DFT results

Task: estimate the r²SCAN+rVV10 result for a (0 1 0)-oriented CrMoAs2 surface in Pmc21 (12.5 Å thick layer).
Answer: surface energy σ 2.6 J/m2

Task: estimate the r²SCAN+U result for a (2 1 0)-oriented surface of manganosite (manganese(II) oxide) (MnO-terminated, with MnO beneath).
Answer: surface energy σ 1.2 J/m2

Task: estimate the SevenNet-0 (machine-learned potential) result for the (11-20) surface of Ti2In2N in R-3m (9.4 Å film).
Answer: surface energy σ 1.1 J/m2

Task: estimate the r²SCAN+rVV10 result for a (1 0 0)-oriented HgCdO2 surface in C2/m.
Answer: surface energy σ 0.8 J/m2

Q: What does r²SCAN give for a (1 0 3)-oriented Mg7Au2In surface in I4/mmm?
A: The surface energy σ is 0.8 J/m2.

Q: What does r²SCAN+rVV10 give for a (0 1 0)-oriented surface of VO(S2O7)(SO4) in P-1 (O-terminated, with O and O beneath)?
A: The surface energy σ is 0.1 J/m2.

Q: What does optB86b-vdW+SOC give for a (0 0 1)-oriented CmAs surface in Fm-3m (8.7 Å thick layer) (remark: doubtful: it includes the strain energy of another functional's geometry)?
A: The surface energy σ is 0.9 J/m2.

Q: What does r²SCAN give for a (1 0 2)-oriented DyHg6 surface in P4/mmm?
A: The surface energy σ is 0.6 J/m2.